Computed values

RbHg2VBr8 (rubidium mercury vanadium bromide) (P-1, No. 2) / r²SCAN+rVV10 shifted to the HSE06 gap / computed offset of the absorption onset above the band gap 0.07 eV / photon energy hν at the 10 per micron onset of direct absorption 3.84 eV / α_dir(589 nm) 0.00 per μm / ideal solar cell efficiency η (thickness L = 0.5 μm, direct absorption) 4.3 %
Na2BaSr2Sn2 intermetallic (R-3m, No. 166) / r²SCAN shifted to the HSE06 gap / computed offset of the absorption onset above the band gap 0.41 eV / photon energy hν at the 10 per micron onset of direct absorption 1.16 eV / α_dir(589 nm) 41 per μm / ideal solar cell efficiency η (thickness L = 0.5 μm, direct absorption) 15.2 %
TlEuS2O8 (P2/c, No. 13) / r²SCAN shifted to the HSE06 gap / computed offset of the absorption onset above the band gap 0.06 eV / photon energy hν at the 10 per micron onset of direct absorption 2.96 eV / α_dir(589 nm) 0.00 per μm / ideal solar cell efficiency η (thickness L = 0.5 μm, direct absorption) 7.8 %
Na2TlGdO4 (sodium thallium gadolinium oxide) (Fmmm, No. 69) / r²SCAN shifted to the HSE06 gap / computed offset of the absorption onset above the band gap 0.13 eV / photon energy hν at the 10 per micron onset of direct absorption 3.75 eV / α_dir(589 nm) 0.00 per μm / ideal solar cell efficiency η (thickness L = 0.5 μm, direct absorption) 14.1 %
LiHg2GaS4 (lithium mercury gallium sulfide) (I-42m, No. 121) / r²SCAN shifted to the HSE06 gap / computed offset of the absorption onset above the band gap 0.03 eV / photon energy hν at the 10 per micron onset of direct absorption 3.14 eV / α_dir(589 nm) 2.2 per μm / ideal solar cell efficiency η (thickness L = 0.5 μm, direct absorption) 21.8 %
Rb2LiGaAs2 (rubidium lithium gallium arsenide) (Ibam, No. 72) / r²SCAN+rVV10 shifted to the HSE06 gap / computed offset of the absorption onset above the band gap 0.20 eV / photon energy hν at the 10 per micron onset of direct absorption 2.37 eV / α_dir(589 nm) 2.0 per μm / ideal solar cell efficiency η (thickness L = 0.5 μm, direct absorption) 21.3 %
AgZn2GaO4 (I-42m) / r²SCAN shifted to the HSE06 gap / computed offset of the absorption onset above the band gap 0.32 eV / photon energy hν at the 10 per micron onset of direct absorption 3.56 eV / α_dir(589 nm) 4.2 per μm / ideal solar cell efficiency η (thickness L = 0.5 μm, direct absorption) 18.8 %
RuAg2O2F4 (C2/m, No. 12) / r²SCAN+rVV10 shifted to the HSE06 gap / computed offset of the absorption onset above the band gap 0.10 eV / photon energy hν at the 10 per micron onset of direct absorption 2.10 eV / ideal solar cell efficiency η (thickness L = 0.5 μm, direct absorption) 20.1 %
CuEuSF (P4/nmm, No. 129) / r²SCAN shifted to the HSE06 gap / computed offset of the absorption onset above the band gap 0.35 eV / photon energy hν at the 10 per micron onset of direct absorption 3.03 eV / α_dir(589 nm) 0.00 per μm / ideal solar cell efficiency η (thickness L = 0.5 μm, direct absorption) 13.2 %
K2NaGaP2 (potassium sodium gallium phosphide) (Ibam, No. 72) / r²SCAN+rVV10 shifted to the HSE06 gap / computed offset of the absorption onset above the band gap 0.13 eV / photon energy hν at the 10 per micron onset of direct absorption 2.65 eV / α_dir(589 nm) 0.00 per μm / ideal solar cell efficiency η (thickness L = 0.5 μm, direct absorption) 14.5 %
Ca3PBr3 (P2_1/m, No. 11) / r²SCAN+rVV10 shifted to the HSE06 gap / computed offset of the absorption onset above the band gap 0.18 eV / photon energy hν at the 10 per micron onset of direct absorption 3.36 eV / α_dir(589 nm) 0.00 per μm / ideal solar cell efficiency η (thickness L = 0.5 μm, direct absorption) 6.6 %
NaZnAsS3 (P21/m) / r²SCAN+rVV10 shifted to the HSE06 gap / computed offset of the absorption onset above the band gap 0.18 eV / photon energy hν at the 10 per micron onset of direct absorption 2.90 eV / α_dir(589 nm) 0.00 per μm / ideal solar cell efficiency η (thickness L = 0.5 μm, direct absorption) 16.9 %
PuSeBr (Pmmn, No. 59) / r²SCAN+rVV10 shifted to the HSE06 gap / computed offset of the absorption onset above the band gap 0.30 eV / photon energy hν at the 10 per micron onset of direct absorption 3.10 eV / α_dir(589 nm) 0.00 per μm / ideal solar cell efficiency η (thickness L = 0.5 μm, direct absorption) 8.8 %
PrPdI (praseodymium palladium iodide) (P-3m1, No. 164) / r²SCAN+rVV10 shifted to the HSE06 gap (remark: 4f levels left out) / computed offset of the absorption onset above the band gap 0.11 eV / photon energy hν at the 10 per micron onset of direct absorption 0.99 eV / α_dir(589 nm) 15 per μm / ideal solar cell efficiency η (thickness L = 0.5 μm, direct absorption) 23.4 %
RaSrBiAt (R3m) / r²SCAN+rVV10 shifted to the HSE06 gap / computed offset of the absorption onset above the band gap 0.08 eV / photon energy hν at the 10 per micron onset of direct absorption 1.88 eV / α_dir(589 nm) 15 per μm / ideal solar cell efficiency η (thickness L = 0.5 μm, direct absorption) 29.8 %
Ba3CaMo2O9 (barium calcium molybdenum oxide) (C2, No. 5) / r²SCAN+U shifted to the HSE06 gap / computed offset of the absorption onset above the band gap 0.54 eV / photon energy hν at the 10 per micron onset of direct absorption 1.98 eV / α_dir(589 nm) 27 per μm / ideal solar cell efficiency η (thickness L = 0.5 μm, direct absorption) 15.0 %